## orthorhombic Ti2BN [#63], dilute-limit Cu incorporation
DFT (r2SCAN) results
copper heat of solution: 1.78 eV
E_sol(Cu) at the solubility limit: 1.81 eV
ΔV_rel(Cu): 7.7 Å^3
excess of the dissolution enthalpy at saturation over its element-referenced value: 0.02 eV

## D019 WIr3, dilute-limit Cu incorporation
DFT (r2SCAN) results
copper heat of solution: -0.19 eV
E_sol(Cu) at the solubility limit: -0.19 eV
ΔV_rel(Cu): -2.3 Å^3
excess of the dissolution enthalpy at saturation over its element-referenced value: 0.00 eV

## ScTi2N2 [Immm], dilute Cu solute
DFT (r2SCAN) results
copper heat of solution: 2.93 eV
E_sol(Cu) at the solubility limit: 3.01 eV
ΔV_rel(Cu): -0.3 Å^3
excess of the dissolution enthalpy at saturation over its element-referenced value: 0.07 eV